Computed values

NaCd6F12 (R-3, no. 148) by DFT-r2SCAN → energy above hull 52 meV/atom, cohesive energy 3.38 eV/atom, states at Fermi level 0.07 per eV per atom, unenhanced Sommerfeld coefficient 3.2 mJ/(mol K²), density 5.63 g/cm³
Sr8Ir2In (C2/m, no. 12) by DFT-r2SCAN → energy above hull 84 meV/atom, cohesive energy 3.02 eV/atom, states at Fermi level 0.74 per eV per atom, unenhanced Sommerfeld coefficient 19.1 mJ/(mol K²), density 4.98 g/cm³, formation energy with spin-orbit coupling -0.179 eV/atom
Sc2MgZr (R3m, no. 160) by DFT-r2SCAN → energy above hull 68 meV/atom, cohesive energy 3.83 eV/atom, states at Fermi level 0.83 per eV per atom, unenhanced Sommerfeld coefficient 7.80 mJ/(mol K²), density 3.54 g/cm³
TlMn3Br8 (R-3m, no. 166) by r2SCAN+U+rVV10 → energy above hull 52 meV/atom, states at Fermi level 0.26 per eV per atom, unenhanced Sommerfeld coefficient 7.3 mJ/(mol K²), density 4.89 g/cm³, formation energy with spin-orbit coupling -1.060 eV/atom
WMn3B4 (Pm, no. 6) by DFT-r2SCAN → energy above hull 16 meV/atom, cohesive energy 5.74 eV/atom, states at Fermi level 0.23 per eV per atom, unenhanced Sommerfeld coefficient 4.40 mJ/(mol K²), density 8.98 g/cm³, formation energy with spin-orbit coupling -0.431 eV/atom
perovskite YRuO3, under biaxial strain of +2.4% in the (010) plane, other dimensions fixed by PBEsol+DMFT → electronic heat capacity coefficient γ 58.90 mJ/(mol K²)
Ca2La3Ir2 (C2/m, no. 12) by DFT-r2SCAN → energy above hull 28 meV/atom, cohesive energy 4.83 eV/atom, states at Fermi level 0.74 per eV per atom, unenhanced Sommerfeld coefficient 12.18 mJ/(mol K²), density 6.86 g/cm³, formation energy with spin-orbit coupling -0.495 eV/atom
Sr2MgCu4Ge3 (P-4m2, no. 115) by DFT-r2SCAN → energy above hull 75 meV/atom, cohesive energy 3.58 eV/atom, states at Fermi level 0.40 per eV per atom, unenhanced Sommerfeld coefficient 9.4 mJ/(mol K²), density 5.91 g/cm³